Task: estimate the r²SCAN result for the holmium chromium boride Ho₃CrB₇ [Cmcm].
Answer: elastic stiffness C44 170 GPa, elastic stiffness C55 178 GPa and elastic stiffness C66 161 GPa

Q: What does r²SCAN give for potassium neodymium tetraphosphate (KNdP₄O₁₂) [C2/c]?
A: The elastic stiffness C46 is 7.9 GPa.

Task: estimate the r²SCAN result for V3Ir2Pt3 [Immm].
Answer: elastic stiffness C11 404 GPa, elastic stiffness C12 200 GPa, elastic stiffness C13 180 GPa, elastic stiffness C22 386 GPa, elastic stiffness C23 181 GPa and elastic stiffness C33 340 GPa

Q: What does r²SCAN give for Ba3SrSb2O9 [P-3m1]?
A: The elastic stiffness C11 is 208 GPa, the elastic stiffness C12 is 71.6 GPa, the elastic stiffness C13 is 76.6 GPa, the elastic stiffness C33 is 168 GPa, the elastic stiffness C44 is 77.1 GPa and the elastic stiffness C14 is -12.3 GPa.

Task: estimate the r²SCAN result for the Ca-Ga-Al compound Ca₆GaAl₂ [Immm].
Answer: elastic stiffness C11 53.5 GPa, elastic stiffness C12 15.2 GPa, elastic stiffness C13 19.1 GPa, elastic stiffness C22 61.6 GPa, elastic stiffness C23 14.8 GPa and elastic stiffness C33 40.0 GPa

Q: What does r²SCAN give for the Y-Rh-Pt compound Y₃Rh₈Pt [R3̄m]?
A: The elastic stiffness C11 is 295 GPa, the elastic stiffness C12 is 142 GPa, the elastic stiffness C13 is 114 GPa, the elastic stiffness C33 is 309 GPa, the elastic stiffness C44 is 49.1 GPa and the elastic stiffness C14 is 15.8 GPa.

Q: What does r2SCAN+rVV10 give for demicheleite-(Br) (bismuth sulfobromide)?
A: The elastic stiffness C44 is 20.4 GPa, the elastic stiffness C55 is 14.2 GPa and the elastic stiffness C66 is 8.9 GPa.

Q: What does r²SCAN give for the Ba-Pt-Sn compound Ba₅Pt₂Sn [I4/mcm]?
A: The elastic stiffness C11 is 42.2 GPa, the elastic stiffness C12 is 28.8 GPa, the elastic stiffness C13 is 20.7 GPa, the elastic stiffness C33 is 34.8 GPa, the elastic stiffness C44 is 14.9 GPa and the elastic stiffness C66 is 9.8 GPa.

Task: estimate the r²SCAN result for the Cu-Au-Ga compound CuAu₅Ga₄ [C2/m].
Answer: elastic stiffness C44 28.5 GPa, elastic stiffness C55 38.2 GPa, elastic stiffness C66 20.1 GPa, elastic stiffness C15 -5.7 GPa, elastic stiffness C25 3.6 GPa and elastic stiffness C35 -8.5 GPa

Task: estimate the r²SCAN result for neodymium niobate (NdNbO₄) [C2/c].
Answer: elastic stiffness C11 193 GPa, elastic stiffness C12 56.9 GPa, elastic stiffness C13 125 GPa, elastic stiffness C22 197 GPa, elastic stiffness C23 98.6 GPa and elastic stiffness C33 262 GPa

Q: What does r²SCAN give for the Fe-Ga-Al compound FeGaAl [Pmmm]?
A: The elastic stiffness C44 is 39.3 GPa, the elastic stiffness C55 is 61.0 GPa and the elastic stiffness C66 is 48.9 GPa.

Task: estimate the r2SCAN+rVV10 result for BaSbS₂F [P1̄].
Answer: elastic stiffness C44 12.4 GPa, elastic stiffness C55 15.8 GPa, elastic stiffness C66 17.2 GPa, elastic stiffness C14 -1.0 GPa, elastic stiffness C15 3.0 GPa and elastic stiffness C16 0.2 GPa

Task: estimate the r²SCAN result for the Sr-Ir-Zn-Ga compound SrIrZnGa₂ [P4/mmm].
Answer: elastic stiffness C11 229 GPa, elastic stiffness C12 22.5 GPa, elastic stiffness C13 14.3 GPa, elastic stiffness C33 207 GPa, elastic stiffness C44 9.5 GPa and elastic stiffness C66 11.3 GPa

Q: What does r²SCAN give for ZnMnGa4S8 [C2]?
A: The elastic stiffness C46 is 0.0 GPa.

Q: What does r²SCAN give for the Ta-V-Ir compound Ta₅VIr₂ [P4̄m2]?
A: The elastic stiffness C11 is 513 GPa, the elastic stiffness C12 is 124 GPa, the elastic stiffness C13 is 132 GPa, the elastic stiffness C33 is 510 GPa, the elastic stiffness C44 is 105 GPa and the elastic stiffness C66 is 103 GPa.

Q: What does r²SCAN give for the Sc-Ag-In compound Sc₂AgIn₃ [Pmm2]?
A: The elastic stiffness C44 is 35.8 GPa, the elastic stiffness C55 is 40.7 GPa and the elastic stiffness C66 is 41.9 GPa.